monoclinic Ca₂La₄Co₃Ni (space group #8) by r2SCAN → unit-cell volume (20 atoms) 533.9 Å³, volume per atom 26.70 Å³
tetragonal MgAu₅As (space group #123) by r2SCAN+D3(BJ) → unit cell volume 127.5 Å³, number of formula units Z 1
Na2AuSb (space group Cmcm) by r2SCAN+rVV10 → cell volume (16 atoms) 401.8 Å³, volume per atom 25.11 Å³
tetragonal GaAl₄P₅ (space group #82) by r2SCAN → unit cell volume 410.1 Å³, number of atoms in the cell 20
CsAsF4 (space group C2) by LDA → unit-cell volume (12 atoms) 226.5 Å³
tetragonal RhAu₃Cu₄ (space group #139) by HISS → volume of the unit cell (16 atoms) 226.9 Å³
monoclinic Mg₃Hf₂ZrN₆ (space group #12) by PET-OMat-S (machine-learned potential) → unit cell volume (Z = 2) 274.5 Å³, volume per atom 11.44 Å³
tetragonal V₇Si (space group #139) by MACE-MPA-0 (machine-learned potential) → unit cell volume (Z = 2) 209.0 Å³
RbYF4 (space group P21/c) by r2SCAN → cell volume V (Z = 4) 382.1 Å³
orthorhombic MgZnGa₂ (space group #62) by r2SCAN → cell volume V (16 atoms) 275.8 Å³
orthorhombic cobalt(II) tellurite (space group #62) by r2SCAN → unit cell volume (Z = 4) 239.8 Å³, volume per atom 11.99 Å³
orthorhombic HfZr₂GeS₈ (space group #21) by MS1 → unit-cell volume 587.6 Å³, number of formula units Z 2
trigonal Bi₃TeS₂ (space group #164) by r2SCAN+rVV10 → volume of the conventional unit cell 360.6 Å³, number of atoms in the cell 12
tetragonal PtSn₂O₆ (space group #136) by r2SCAN → cell volume (18 atoms) 210.8 Å³
monoclinic PtSTe (space group #8) by rVV10 → unit cell volume (Z = 6) 436.0 Å³
monoclinic RbKMoCl₄Br₂ (space group #5) by MACE-MPA-0 (machine-learned potential) → volume of the conventional unit cell 572.8 Å³, number of atoms in the cell 18, volume per atom 31.82 Å³
orthorhombic LiLuOF₂ (space group #29) by r2SCAN → cell volume V 233.0 Å³, number of formula units Z 4
2H-SnS2 (space group P-3m1) by HSE06+D3 → unit-cell volume 65.34 Å³, number of formula units Z 1
rhombohedral Ti₂CuAl₂ (space group #160) by EAM (force field) → volume of the conventional unit cell (hexagonal axes) 245.8 Å³, number of formula units Z 3
hexagonal Y₃Rh₂AuIn₃ (space group #189) by r2SCAN → unit cell volume (Z = 1) 195.7 Å³
D022 tantalum trialuminide (space group #139) by LDA → volume of the conventional unit cell (Z = 2) 122.3 Å³, volume per atom 15.29 Å³
cubic Ca₃NSb (space group #221) by PBE → unit cell volume (5 atoms) 115.8 Å³
orthorhombic TaVW (space group #74) by r2SCAN → volume of the unit cell 193.0 Å³, number of formula units Z 4
SrPtAs (space group Fdd2) by MACE-MPA-0 (machine-learned potential) → cell volume V (24 atoms) 570.8 Å³, volume per atom 23.78 Å³
cryolite-type Na3YF6 (space group P21/c) by r2SCAN → cell volume V 280.8 Å³, number of atoms in the cell 20, volume per atom 14.04 Å³
rhombohedral W₇Mo (space group #166) by r2SCAN → unit-cell volume (hexagonal axes) 762.2 Å³, number of formula units Z 6
tetragonal ScGa₂AlN₄ (space group #115) by PBEsol → volume of the unit cell 94.60 Å³, number of formula units Z 1
hexagonal UNiGa (space group #189) by PBEsol → volume of the conventional unit cell (Z = 3) 146.2 Å³, volume per atom 16.24 Å³
trigonal Na₂PtC₂ (space group #164) by PET-MAD-S 1.6 (machine-learned potential) → volume of the conventional unit cell (Z = 1) 89.93 Å³, volume per atom 17.99 Å³
monoclinic In₂GaTeSe₂ (space group #8) by rVV10 → unit cell volume (Z = 4) 744.9 Å³, volume per atom 31.04 Å³
trigonal MoSi₂C₃ (space group #156) by SevenNet-l3i5 (machine-learned potential) → conventional cell volume 135.9 Å³, number of atoms in the cell 12
orthorhombic Rb₂VAs (space group #19) by PBE → unit cell volume 694.2 Å³, number of formula units Z 4